First-principles data

DFT (r2SCAN) predicts that Ca$_3$Pd$_8$Sb (R3m, no. 160) has a main component V$_{zz}$ of the EFG tensor at Sb of 3.05 ×10²¹ V/m², an electric field gradient asymmetry η at the antimony nucleus of 0.00, a modulus of the antimony nuclear quadrupole coupling e²Qq/h of 40.1 MHz and a highest Sb NQR frequency of 12.0 MHz. r2SCAN+rVV10 predicts that TlSrPO$_4$ (P2$_1$/m, no. 11) has a main component V$_{zz}$ of the EFG tensor at P of -0.67 ×10²¹ V/m² and an electric field gradient asymmetry η at the phosphorus nucleus of 0.75. DFT (r2SCAN) predicts that Sc$_3$Ru$_3$AlGe$_2$ (P$\bar{6}$2m, no. 189) has a main component V$_{zz}$ of the EFG tensor at Ge of 10.5 ×10²¹ V/m², an electric field gradient asymmetry η at the germanium nucleus of 0.00, a modulus of the germanium nuclear quadrupole coupling e²Qq/h of 50.0 MHz and a highest Ge NQR frequency of 8.33 MHz. DFT (r2SCAN) predicts that Cs$_2$Au$_2$Tl (C2/c, no. 15) has a main component V$_{zz}$ of the EFG tensor at Cs of -9.14 ×10²¹ V/m², an electric field gradient asymmetry η at the cesium nucleus of 0.93, a modulus of the cesium nuclear quadrupole coupling e²Qq/h of 0.758 MHz, a highest Cs NQR frequency of 0.147 MHz, a main component V$_{zz}$ of the EFG tensor at Tl of 8.72 ×10²¹ V/m² and an electric field gradient asymmetry η at the thallium nucleus of 0.75. DFT (r2SCAN) gives BaCa$_2$Ag$_2$ (Cmc2$_1$, no. 36) a main component V$_{zz}$ of the EFG tensor at Ba of -4.40 ×10²¹ V/m², an electric field gradient asymmetry η at the barium nucleus of 0.29, a modulus of the barium nuclear quadrupole coupling e²Qq/h of 25.1 MHz and a highest Ba NQR frequency of 12.7 MHz. r2SCAN+rVV10 predicts that In$_2$GaBi$_2$ (Ibam, no. 72) has a main component V$_{zz}$ of the EFG tensor at In of -1.75 ×10²¹ V/m², an electric field gradient asymmetry η at the indium nucleus of 0.51, a modulus of the indium nuclear quadrupole coupling e²Qq/h of 32.7 MHz, a highest In NQR frequency of 5.32 MHz, a main component V$_{zz}$ of the EFG tensor at Ga of 3.44 ×10²¹ V/m² and an electric field gradient asymmetry η at the gallium nucleus of 0.88. DFT (r2SCAN) predicts that Ca$_2$Ga$_2$SiO$_6$(OH)$_2$ (I$\bar{4}$2m, no. 121) has a main component V$_{zz}$ of the EFG tensor at Ca of -1.73 ×10²¹ V/m², an electric field gradient asymmetry η at the calcium nucleus of 0.66, a modulus of the calcium nuclear quadrupole coupling e²Qq/h of 1.71 MHz, a highest Ca NQR frequency of 0.349 MHz, a main component V$_{zz}$ of the EFG tensor at Ga of -3.73 ×10²¹ V/m² and an electric field gradient asymmetry η at the gallium nucleus of 0.70. r2SCAN+rVV10 gives C14H10FNO2 (P21) a main component V$_{zz}$ of the EFG tensor at N of -11.1 ×10²¹ V/m², an electric field gradient asymmetry η at the nitrogen nucleus of 0.80, a modulus of the nitrogen nuclear quadrupole coupling e²Qq/h of 5.50 MHz, a highest N NQR frequency of 5.22 MHz, a main component V$_{zz}$ of the EFG tensor at F of 27.2 ×10²¹ V/m² and an electric field gradient asymmetry η at the fluorine nucleus of 0.17. r2SCAN+rVV10 predicts that C6H4BO2Cl (C2/c) has a main component V$_{zz}$ of the EFG tensor at B of 2.02 ×10²¹ V/m², an electric field gradient asymmetry η at the boron nucleus of 0.17, a modulus of the boron nuclear quadrupole coupling e²Qq/h of 1.98 MHz, a highest B NQR frequency of 0.994 MHz, a main component V$_{zz}$ of the EFG tensor at O of 12.9 ×10²¹ V/m² and an electric field gradient asymmetry η at the oxygen nucleus of 0.01. DFT (r2SCAN) gives BaMnRuAs2 (I-4m2) a main component V$_{zz}$ of the EFG tensor at As of 3.19 ×10²¹ V/m², an electric field gradient asymmetry η at the arsenic nucleus of 0.46, a modulus of the arsenic nuclear quadrupole coupling e²Qq/h of 24.0 MHz and a highest As NQR frequency of 12.4 MHz. DFT (r2SCAN) predicts that TaFeRu2 (P4/mmm) has a main component V$_{zz}$ of the EFG tensor at Ru of -3.01 ×10²¹ V/m², an electric field gradient asymmetry η at the ruthenium nucleus of 0.00, a modulus of the ruthenium nuclear quadrupole coupling e²Qq/h of 33.5 MHz and a highest Ru NQR frequency of 10.0 MHz. DFT (r2SCAN) predicts that PaCo$_2$SiC (Cmcm, no. 63) has a main component V$_{zz}$ of the EFG tensor at C of -0.85 ×10²¹ V/m² and an electric field gradient asymmetry η at the carbon nucleus of 0.24. DFT (r2SCAN) gives CaIr$_2$P (I4$_1$/amd, no. 141) a main component V$_{zz}$ of the EFG tensor at Ca of -1.30 ×10²¹ V/m², an electric field gradient asymmetry η at the calcium nucleus of 0.44, a modulus of the calcium nuclear quadrupole coupling e²Qq/h of 1.28 MHz, a highest Ca NQR frequency of 0.270 MHz, a main component V$_{zz}$ of the EFG tensor at P of -4.98 ×10²¹ V/m² and an electric field gradient asymmetry η at the phosphorus nucleus of 0.19. DFT (r2SCAN) gives CePaO$_4$ (I4$_1$/amd, no. 141) a main component V$_{zz}$ of the EFG tensor at O of 1.14 ×10²¹ V/m², an electric field gradient asymmetry η at the oxygen nucleus of 0.45, a modulus of the oxygen nuclear quadrupole coupling e²Qq/h of 0.704 MHz and a highest O NQR frequency of 0.204 MHz. DFT (r2SCAN) predicts that Ni$_6$Pd$_2$Pt (P4$_2$/mnm, no. 136) has a main component V$_{zz}$ of the EFG tensor at Pd of 1.39 ×10²¹ V/m², an electric field gradient asymmetry η at the palladium nucleus of 0.48, a modulus of the palladium nuclear quadrupole coupling e²Qq/h of 22.1 MHz and a highest Pd NQR frequency of 6.37 MHz. DFT (r2SCAN) predicts that YRu$_2$IrC (P4/mmm, no. 123) has a main component V$_{zz}$ of the EFG tensor at Y of 1.06 ×10²¹ V/m², an electric field gradient asymmetry η at the yttrium nucleus of 0.00 and a highest Ru NQR frequency of 11.2 MHz. DFT (r2SCAN) predicts that VMoPd$_3$ (C2/m, no. 12) has a main component V$_{zz}$ of the EFG tensor at V of 1.54 ×10²¹ V/m², an electric field gradient asymmetry η at the vanadium nucleus of 0.61, a modulus of the vanadium nuclear quadrupole coupling e²Qq/h of 1.94 MHz, a highest V NQR frequency of 0.400 MHz, a main component V$_{zz}$ of the EFG tensor at Mo of 1.42 ×10²¹ V/m² and an electric field gradient asymmetry η at the molybdenum nucleus of 0.37. DFT (r2SCAN) gives ScHfRuCu (P4mm) a main component V$_{zz}$ of the EFG tensor at Sc of -0.58 ×10²¹ V/m², an electric field gradient asymmetry η at the scandium nucleus of 0.00, a modulus of the scandium nuclear quadrupole coupling e²Qq/h of 3.08 MHz, a highest Sc NQR frequency of 0.661 MHz, a main component V$_{zz}$ of the EFG tensor at Hf of 4.79 ×10²¹ V/m² and an electric field gradient asymmetry η at the hafnium nucleus of 0.00. r2SCAN+rVV10 predicts that YHIBr (R3m, no. 160) has a main component V$_{zz}$ of the EFG tensor at Y of 3.83 ×10²¹ V/m², an electric field gradient asymmetry η at the yttrium nucleus of 0.00, a main component V$_{zz}$ of the EFG tensor at H of -0.43 ×10²¹ V/m², an electric field gradient asymmetry η at the hydrogen nucleus of 0.00, a modulus of the hydrogen nuclear quadrupole coupling e²Qq/h of 0.030 MHz and a highest H NQR frequency of 0.022 MHz. DFT (r2SCAN) gives Pd$_6$PtCu$_2$ (P4$_2$/mnm, no. 136) a main component V$_{zz}$ of the EFG tensor at Cu of 0.22 ×10²¹ V/m², an electric field gradient asymmetry η at the copper nucleus of 0.40, a modulus of the copper nuclear quadrupole coupling e²Qq/h of 1.17 MHz and a highest Cu NQR frequency of 0.602 MHz. DFT (r2SCAN) gives Sc$_2$Ag (Pnma, no. 62) a main component V$_{zz}$ of the EFG tensor at Ag of -7.18 ×10²¹ V/m² and an electric field gradient asymmetry η at the silver nucleus of 0.93. DFT (r2SCAN) gives Sr$_2$TiGeO$_6$ (Fm$\bar{3}$m, no. 225) a main component V$_{zz}$ of the EFG tensor at Sr of 0.00 ×10²¹ V/m², a main component V$_{zz}$ of the EFG tensor at Ti of 0.00 ×10²¹ V/m², a main component V$_{zz}$ of the EFG tensor at Ge of 0.00 ×10²¹ V/m², a main component V$_{zz}$ of the EFG tensor at O of 7.27 ×10²¹ V/m², an electric field gradient asymmetry η at the oxygen nucleus of 0.00 and a modulus of the oxygen nuclear quadrupole coupling e²Qq/h of 4.50 MHz. DFT (r2SCAN) predicts that La$_6$Ni$_2$Ir (P2$_1$/c, no. 14) has a main component V$_{zz}$ of the EFG tensor at Ni of -6.75 ×10²¹ V/m², an electric field gradient asymmetry η at the nickel nucleus of 0.38, a modulus of the nickel nuclear quadrupole coupling e²Qq/h of 26.4 MHz and a highest Ni NQR frequency of 13.5 MHz. DFT (r2SCAN) predicts that BaAgGe (Pmma, no. 51) has a main component V$_{zz}$ of the EFG tensor at Ge of -8.27 ×10²¹ V/m², an electric field gradient asymmetry η at the germanium nucleus of 0.67, a modulus of the germanium nuclear quadrupole coupling e²Qq/h of 39.2 MHz and a highest Ge NQR frequency of 6.29 MHz. DFT (r2SCAN) gives Hf2Mn3Ga (P63/mmc) a main component V$_{zz}$ of the EFG tensor at Hf of -7.78 ×10²¹ V/m², an electric field gradient asymmetry η at the hafnium nucleus of 0.16, a modulus of the hafnium nuclear quadrupole coupling e²Qq/h of 634 MHz, a highest Hf NQR frequency of 136 MHz, a main component V$_{zz}$ of the EFG tensor at Mn of -3.44 ×10²¹ V/m² and an electric field gradient asymmetry η at the manganese nucleus of 0.29. DFT (r2SCAN) predicts that ErB2C2 (P4/mbm) has a main component V$_{zz}$ of the EFG tensor at B of 1.41 ×10²¹ V/m², an electric field gradient asymmetry η at the boron nucleus of 0.25, a modulus of the boron nuclear quadrupole coupling e²Qq/h of 1.38 MHz, a highest B NQR frequency of 0.698 MHz, a main component V$_{zz}$ of the EFG tensor at C of 1.79 ×10²¹ V/m² and an electric field gradient asymmetry η at the carbon nucleus of 0.20. DFT (r2SCAN) gives Ce$_2$SnH$_2$ (I4/mmm, no. 139) a main component V$_{zz}$ of the EFG tensor at Sn of 6.74 ×10²¹ V/m², an electric field gradient asymmetry η at the tin nucleus of 0.00, a main component V$_{zz}$ of the EFG tensor at H of -0.15 ×10²¹ V/m², an electric field gradient asymmetry η at the hydrogen nucleus of 0.00, a modulus of the hydrogen nuclear quadrupole coupling e²Qq/h of 0.010 MHz and a highest H NQR frequency of 0.008 MHz. DFT (r2SCAN) gives Nb12WSn3 (Pmmm) a main component V$_{zz}$ of the EFG tensor at W of -4.74 ×10²¹ V/m² and an electric field gradient asymmetry η at the tungsten nucleus of 0.00. r2SCAN+U predicts that Mg3Co2O7 (Cmc21) has a main component V$_{zz}$ of the EFG tensor at Co of -14.7 ×10²¹ V/m², an electric field gradient asymmetry η at the cobalt nucleus of 0.19, a modulus of the cobalt nuclear quadrupole coupling e²Qq/h of 149 MHz and a highest Co NQR frequency of 31.9 MHz. DFT (r2SCAN) gives ScHf2NiIr2Al3 (Amm2) a main component V$_{zz}$ of the EFG tensor at Ni of 3.78 ×10²¹ V/m², an electric field gradient asymmetry η at the nickel nucleus of 0.12, a modulus of the nickel nuclear quadrupole coupling e²Qq/h of 14.8 MHz and a highest Ni NQR frequency of 7.43 MHz. DFT (r2SCAN) gives BaAu$_2$Zn$_5$ (Immm, no. 71) a main component V$_{zz}$ of the EFG tensor at Ba of 9.30 ×10²¹ V/m², an electric field gradient asymmetry η at the barium nucleus of 0.46, a modulus of the barium nuclear quadrupole coupling e²Qq/h of 53.1 MHz and a highest Ba NQR frequency of 27.4 MHz. DFT (r2SCAN) predicts that HfNiP$_2$ (P4/nmm, no. 129) has a main component V$_{zz}$ of the EFG tensor at Hf of -2.53 ×10²¹ V/m², an electric field gradient asymmetry η at the hafnium nucleus of 0.00, a modulus of the hafnium nuclear quadrupole coupling e²Qq/h of 206 MHz, a highest Hf NQR frequency of 44.2 MHz, a main component V$_{zz}$ of the EFG tensor at Ni of 3.08 ×10²¹ V/m² and an electric field gradient asymmetry η at the nickel nucleus of 0.00.